{"formula": "AlAsTe", "sg": "Pca2₁", "xc": "r²SCAN", "density of states effective mass for electrons [m_e]": 0.77, "NC (300 K) [cm^-3]": 1.7e+19, "ΔE to next CB [eV]": 0.00, "effective mass of a hole (m*h) [m_e]": 0.35, "mdh* [m_e]": 0.97, "Nv at 300 K [cm^-3]": 2.4e+19}
{"formula": "Cs₂LiCmAt₆", "sg": "Fm3̄m", "xc": "r²SCAN+rVV10", "density of states effective mass for electrons [m_e]": 19, "NC (300 K) [cm^-3]": 2.1e+21, "gap to the next-higher conduction band in the same spin channel [eV]": 0.08, "effective mass of a hole (m*h) [m_e]": 1.1, "mdh* [m_e]": 4.1, "Nv at 300 K [cm^-3]": 2.1e+20}
{"formula": "Gd2WO6", "sg": "P212121", "xc": "r²SCAN", "density of states effective mass for electrons [m_e]": 11, "NC (300 K) [cm^-3]": 8.5e+20, "gap to the next-higher conduction band in the same spin channel [eV]": 0.00, "effective mass of a hole (m*h) [m_e]": 15, "mdh* [m_e]": 14, "Nv at 300 K [cm^-3]": 1.3e+21}
{"formula": "SrZrTeO₆", "sg": "P312", "xc": "r²SCAN", "density of states effective mass for electrons [m_e]": 0.61, "NC (300 K) [cm^-3]": 1.2e+19, "ΔE to next CB [eV]": 2.50, "effective mass of a hole (m*h) [m_e]": 8.6, "mdh* [m_e]": 14, "Nv at 300 K [cm^-3]": 1.3e+21}
{"formula": "NdBiO₄", "sg": "P2/c", "xc": "r²SCAN", "density of states effective mass for electrons [m_e]": 0.43, "NC (300 K) [cm^-3]": 7.2e+18, "ΔE to next CB [eV]": 1.58, "effective mass of a hole (m*h) [m_e]": 3.6, "mdh* [m_e]": 4.1, "Nv at 300 K [cm^-3]": 2.1e+20}
{"formula": "LiSr₂CuP₂", "sg": "P6̄m2", "xc": "r²SCAN", "density of states effective mass for electrons [m_e]": 4.0, "NC (300 K) [cm^-3]": 2e+20, "ΔE to next CB [eV]": 0.00, "effective mass of a hole (m*h) [m_e]": 0.34, "mdh* [m_e]": 0.68, "Nv at 300 K [cm^-3]": 1.4e+19}
{"formula": "CsCdFe2Cl8", "sg": "P-1", "xc": "r²SCAN+U+rVV10", "density of states effective mass for electrons [m_e]": 11, "NC (300 K) [cm^-3]": 9.6e+20, "gap to the next-higher conduction band in the same spin channel [eV]": 0.00, "energy separation to the opposite-spin conduction band minimum [eV]": 2.27, "effective mass of a hole (m*h) [m_e]": 20, "mdh* [m_e]": 6.9}
{"formula": "BaBiTaO₆", "sg": "P3̄1c", "xc": "r²SCAN", "density of states effective mass for electrons [m_e]": 0.96, "NC (300 K) [cm^-3]": 2.4e+19, "ΔE to next CB [eV]": 0.00, "effective mass of a hole (m*h) [m_e]": 9.9, "mdh* [m_e]": 15, "Nv at 300 K [cm^-3]": 1.5e+21}
{"formula": "C₁₂H₁₇Cl₂N₂O₃Re", "sg": "P1", "xc": "r²SCAN+rVV10", "density of states effective mass for electrons [m_e]": 8.8, "NC (300 K) [cm^-3]": 6.5e+20, "ΔE to next CB [eV]": 0.01, "effective mass of a hole (m*h) [m_e]": 37, "mdh* [m_e]": 13, "Nv at 300 K [cm^-3]": 1.2e+21}
{"formula": "RbLiIrCl₆", "sg": "P312", "xc": "r²SCAN+rVV10", "density of states effective mass for electrons [m_e]": 7.4, "NC (300 K) [cm^-3]": 5.1e+20, "gap to the next-higher conduction band in the same spin channel [eV]": 2.35, "energy separation to the opposite-spin conduction band minimum [eV]": 2.32, "effective mass of a hole (m*h) [m_e]": 5.0, "mdh* [m_e]": 3.3}
{"formula": "C18H12F4", "sg": "P-1", "xc": "r²SCAN+rVV10", "density of states effective mass for electrons [m_e]": 5.8, "NC (300 K) [cm^-3]": 3.5e+20, "ΔE to next CB [eV]": 1.04, "effective mass of a hole (m*h) [m_e]": 0.84, "mdh* [m_e]": 1.8, "Nv at 300 K [cm^-3]": 6.2e+19}
{"formula": "NaCaAlF₆", "sg": "P321", "xc": "r²SCAN", "density of states effective mass for electrons [m_e]": 0.58, "NC (300 K) [cm^-3]": 1.1e+19, "ΔE to next CB [eV]": 1.74, "mdh* [m_e]": 33, "Nv at 300 K [cm^-3]": 4.8e+21, "valence-band separation Ev1 − Ev2 [eV]": 0.00}
{"formula": "GaSeS", "sg": "P1", "xc": "r²SCAN+rVV10", "density of states effective mass for electrons [m_e]": 0.77, "NC (300 K) [cm^-3]": 1.7e+19, "ΔE to next CB [eV]": 0.71, "effective mass of a hole (m*h) [m_e]": 1.7, "mdh* [m_e]": 3.8, "Nv at 300 K [cm^-3]": 1.8e+20}
{"formula": "hexagonal molybdenum(IV) telluride", "xc": "r²SCAN+rVV10", "density of states effective mass for electrons [m_e]": 1.9, "NC (300 K) [cm^-3]": 6.3e+19, "ΔE to next CB [eV]": 0.42, "effective mass of a hole (m*h) [m_e]": 1.3, "mdh* [m_e]": 1.5, "Nv at 300 K [cm^-3]": 4.4e+19}
{"formula": "BaCrSn₂F₈", "sg": "P1̄", "xc": "r²SCAN+U+rVV10", "density of states effective mass for electrons [m_e]": 0.88, "NC (300 K) [cm^-3]": 2.1e+19, "gap to the next-higher conduction band in the same spin channel [eV]": 0.57, "effective mass of a hole (m*h) [m_e]": 7.6, "mdh* [m_e]": 9.5, "Nv at 300 K [cm^-3]": 7.4e+20}
{"formula": "RbTi₂Cl₇", "sg": "P2₁/m", "xc": "r²SCAN+U+rVV10", "density of states effective mass for electrons [m_e]": 12, "NC (300 K) [cm^-3]": 1e+21, "gap to the next-higher conduction band in the same spin channel [eV]": 0.13, "mdh* [m_e]": 25, "Nv at 300 K [cm^-3]": 3.2e+21, "energy separation to the next valence band of the same spin [eV]": 0.01}
{"formula": "CaReBr₆", "sg": "R3̄", "xc": "r²SCAN+rVV10", "density of states effective mass for electrons [m_e]": 4.9, "NC (300 K) [cm^-3]": 2.7e+20, "gap to the next-higher conduction band in the same spin channel [eV]": 0.01, "effective mass of a hole (m*h) [m_e]": 3.4, "mdh* [m_e]": 4.0, "Nv at 300 K [cm^-3]": 2e+20}
{"formula": "Sr₂UVO₆", "sg": "P2₁/c", "xc": "r²SCAN+U", "density of states effective mass for electrons [m_e]": 7.2, "NC (300 K) [cm^-3]": 4.8e+20, "gap to the next-higher conduction band in the same spin channel [eV]": 0.47, "mdh* [m_e]": 37, "Nv at 300 K [cm^-3]": 5.6e+21, "energy separation to the next valence band of the same spin [eV]": 0.00}
{"formula": "PrC₆N₉", "sg": "Cmcm", "xc": "r²SCAN", "density of states effective mass for electrons [m_e]": 2.0, "NC (300 K) [cm^-3]": 7e+19, "ΔE to next CB [eV]": 0.45, "effective mass of a hole (m*h) [m_e]": 9.8, "mdh* [m_e]": 11, "Nv at 300 K [cm^-3]": 9.1e+20}
{"formula": "Rb₃AlP₂", "sg": "Ibam", "xc": "r²SCAN+rVV10", "density of states effective mass for electrons [m_e]": 0.25, "NC (300 K) [cm^-3]": 3.1e+18, "ΔE to next CB [eV]": 1.13, "effective mass of a hole (m*h) [m_e]": 0.97, "mdh* [m_e]": 1.3, "Nv at 300 K [cm^-3]": 3.8e+19}
{"formula": "yttrium cyanamide", "sg": "C2/m", "xc": "r²SCAN", "density of states effective mass for electrons [m_e]": 2.8, "NC (300 K) [cm^-3]": 1.1e+20, "ΔE to next CB [eV]": 1.11, "effective mass of a hole (m*h) [m_e]": 1.9, "mdh* [m_e]": 3.4, "Nv at 300 K [cm^-3]": 1.6e+20}
{"formula": "MnAl₂I₂Br₆", "sg": "C2/m", "xc": "r²SCAN+U+rVV10", "density of states effective mass for electrons [m_e]": 12, "NC (300 K) [cm^-3]": 1e+21, "gap to the next-higher conduction band in the same spin channel [eV]": 0.04, "effective mass of a hole (m*h) [m_e]": 6.0, "mdh* [m_e]": 6.9, "Nv at 300 K [cm^-3]": 4.6e+20}
{"formula": "SrMg₂As₂", "sg": "P3̄m1", "xc": "r²SCAN+rVV10", "density of states effective mass for electrons [m_e]": 1.4, "NC (300 K) [cm^-3]": 4.2e+19, "ΔE to next CB [eV]": 1.36, "effective mass of a hole (m*h) [m_e]": 0.63, "mdh* [m_e]": 1.5, "Nv at 300 K [cm^-3]": 4.4e+19}
{"formula": "Bi4SnTe7", "sg": "P-3m1", "xc": "r²SCAN+rVV10", "density of states effective mass for electrons [m_e]": 0.27, "NC (300 K) [cm^-3]": 3.5e+18, "ΔE to next CB [eV]": 0.11, "effective mass of a hole (m*h) [m_e]": 0.33, "mdh* [m_e]": 0.50, "Nv at 300 K [cm^-3]": 9e+18}
{"formula": "YCr(PO₄)₂", "sg": "P3̄m1", "xc": "r²SCAN+U", "density of states effective mass for electrons [m_e]": 11, "NC (300 K) [cm^-3]": 9e+20, "gap to the next-higher conduction band in the same spin channel [eV]": 0.04, "effective mass of a hole (m*h) [m_e]": 6.8, "mdh* [m_e]": 12, "Nv at 300 K [cm^-3]": 9.9e+20}
{"formula": "sodium monosilicide", "sg": "C2/c", "xc": "r²SCAN", "density of states effective mass for electrons [m_e]": 0.77, "NC (300 K) [cm^-3]": 1.7e+19, "ΔE to next CB [eV]": 0.01, "effective mass of a hole (m*h) [m_e]": 0.76, "mdh* [m_e]": 3.0, "Nv at 300 K [cm^-3]": 1.3e+20}
{"formula": "Sr₂YGaTe₅", "sg": "Cmc2₁", "xc": "r²SCAN+rVV10", "density of states effective mass for electrons [m_e]": 0.36, "NC (300 K) [cm^-3]": 5.4e+18, "ΔE to next CB [eV]": 0.46, "effective mass of a hole (m*h) [m_e]": 0.83, "mdh* [m_e]": 1.2, "Nv at 300 K [cm^-3]": 3.2e+19}
{"formula": "LaPdIrO6", "sg": "P-31c", "xc": "r²SCAN", "density of states effective mass for electrons [m_e]": 14, "NC (300 K) [cm^-3]": 1.3e+21, "gap to the next-higher conduction band in the same spin channel [eV]": 0.00, "effective mass of a hole (m*h) [m_e]": 13, "mdh* [m_e]": 14, "Nv at 300 K [cm^-3]": 1.3e+21}
{"formula": "KEuIrH₆", "sg": "F4̄3m", "xc": "r²SCAN", "density of states effective mass for electrons [m_e]": 0.89, "NC (300 K) [cm^-3]": 2.1e+19, "gap to the next-higher conduction band in the same spin channel [eV]": 1.65, "energy separation to the opposite-spin conduction band minimum [eV]": 0.16, "energy separation to the next valence band of the same spin [eV]": 0.00}
{"formula": "potassium pentafluorobismuthate(III)", "sg": "Pnma", "xc": "r²SCAN", "density of states effective mass for electrons [m_e]": 1.2, "NC (300 K) [cm^-3]": 3.4e+19, "ΔE to next CB [eV]": 0.61, "effective mass of a hole (m*h) [m_e]": 7.5, "mdh* [m_e]": 7.4, "Nv at 300 K [cm^-3]": 5.1e+20}
{"formula": "RbTiI₃", "sg": "P1", "xc": "r²SCAN+U+rVV10", "density of states effective mass for electrons [m_e]": 14, "NC (300 K) [cm^-3]": 1.3e+21, "gap to the next-higher conduction band in the same spin channel [eV]": 0.01, "energy separation to the opposite-spin conduction band minimum [eV]": 0.00, "effective mass of a hole (m*h) [m_e]": 6.0, "mdh* [m_e]": 6.9}
{"formula": "YTaCo₂Sb₂", "sg": "Pmn2₁", "xc": "r²SCAN", "density of states effective mass for electrons [m_e]": 3.2, "NC (300 K) [cm^-3]": 1.4e+20, "ΔE to next CB [eV]": 0.00, "effective mass of a hole (m*h) [m_e]": 2.7, "mdh* [m_e]": 6.5, "Nv at 300 K [cm^-3]": 4.1e+20}